Na1 O2 Ru1 [C2/m] was studied in DFT-HSE06, where its sizes of the largest moments within atomic spheres (Ru) equals 0.68 μB.